1. CsInBr3 (Fm-3m): SCAN+rVV10 volume per atom 37.1 A^3/atom